First-principles data

r2SCAN+U run on Ca2CoO4 (P21/c) finished: distance to the next valence band of its spin = 0.00 eV
DFT-HSE06 run on CuRaP2O7 (P-1) finished: sizes of the largest moments within atomic spheres (Cu) = 0.79 μB
EAM (force field) run on Al2Cu4Co (R-3m) (remark: doubtful: it relaxed to a cell whose proportions differ from the given one's by over 8%) finished: lowest optical phonon at the zone centre (negative if imaginary) = 37.48 cm⁻¹
HSE06 + spin-orbit coupling run on ScSb3S6 (P21/m) finished: undoped Seebeck coefficient (best conducting, 900 K) = 32 μV/K, undoped Seebeck coefficient (second, 900 K) = -568 μV/K, undoped Seebeck coefficient (third, 900 K) = 282 μV/K
r2SCAN+rVV10 run on C6H14O9 (C2/c) finished: electron density of states mass = 9.3 m_e, effective density of conduction states at 300 K = 7.1e+20 per cm³, distance to the next conduction band = 0.00 eV, hole mass = 6.2 m_e, hole density of states mass = 5.5 m_e, effective density of valence states at 300 K = 3.3e+20 per cm³
r2SCAN + spin-orbit coupling run on CeAgCsBr6 (P-31c) finished: r2SCAN gap with the coupling = 0.63 eV
DFT-PBEsol run on B5P2AsSb2 (R3m), R3m order with 12% unlike pairs finished: volume = 14.5 Å³/atom
DFT-r2SCAN run on Mg3Cs4Br4Cl6 (Cmce) finished: calculated band gap = 5.35 eV
DFT-r2SCAN run on Ga4CoTi5 (P4/mmm) finished: bulk modulus = 130 GPa
DFT-r2SCAN run on SnIn2Pd8 (C2/m) finished: states at the Fermi level = 0.43 per eV per atom
r2SCAN and r2SCAN+rVV10 run on BiInSe3 (Cmc21) (remark: signs depend on the cell's orientation) finished: Pockels coefficient (r33) = 14.2 pm/V, Pockels coefficient (r23) = -6.91 pm/V, Pockels coefficient (r13) = -5.71 pm/V, Pockels coefficient (r51) = -4.91 pm/V, Pockels coefficient (r42) = 2.16 pm/V
r2SCAN+rVV10 run on NpY3Cs3Se8 (R-3m) finished: nearest neighbours (Np–Se) = 2.84 Å, nearest neighbours (Y–Se) = 2.87 Å, nearest neighbours (Cs–Se) = 3.58 Å
r2SCAN+rVV10 run on RhNaCsCl6 (P312) finished: nearest neighbours (Rh–Cl) = 2.33 Å, nearest neighbours (Na–Cl) = 2.74 Å, nearest neighbours (Cs–Cl) = 3.41 Å
DFT-PBEsol run on Hf2Co21B6 (Fm-3m) finished: electron phonon coupling lambda (carriers by spin, minority) = 0.44, transport electron phonon coupling (carriers by spin, minority) = 0.47
r2SCAN+U run on VGaIn2O6 (R3) finished: mean Bader charge (In) = 1.96 e, mean Bader charge (Ga) = 1.99 e, mean Bader charge (V) = 1.96 e, mean Bader charge (O) = -1.31 e
DFT-r2SCAN run on SnNi4Lu (F-43m) finished: unscreened plasma energy of free electrons = 3.08 eV, sunlight absorbed by an opaque piece = 42 %, daylight through a 10 nm film = 23 %, mean interband ε2 from 800 to 2500 nm = 41
DFT-r2SCAN run on ordered K0.25Li0.75TaO3 (Im-3) finished: formation energy = -2.94 eV/atom
r2SCAN+U+rVV10 run on VF4 (P21/c), absolute temperature 300 K finished: median speed (heat carriers along the best direction) = 2.3 km/s, median lifetime (heat carriers along the best direction) = 1.4 ps
DFT-r2SCAN run on Mn4Sc3Ge4 (Immm) finished: magnetic moment = 0.00 μB/atom
revPBE+D3 run on Ti2La2O7 (P21) finished: formation energy = -3.29 eV/atom
r2SCAN + spin-orbit coupling run on Mn2Ba3S7 (I4/mmm) finished: magnetic anisotropy constant = -0.21 MJ/m³, magnetic anisotropy energy = -0.18 meV per magnetic atom, spin magnetisation = 0.26 T
DFT-r2SCAN run on Zr2Sc6O (C2/m) finished: field gradient Vzz (Zr) = 7.09 ×10²¹ V/m², field gradient's asymmetry (Zr) = 0.64, quadrupole coupling size (Zr) = 30.2 MHz, highest NQR line (Zr) = 8.47 MHz, field gradient Vzz (O) = 0.88 ×10²¹ V/m², field gradient's asymmetry (O) = 0.96
DFT-PBEsol run on Ag2AlYSr2Se6 (Cm) (remark: doubtful) finished: mean electronic relative permittivity = 9.073, long-wavelength refractive index (mean over directions) = 3.012
DFT-HSE06 run on GeOCl2 (Pnna) finished: calculated band gap = 5.62 eV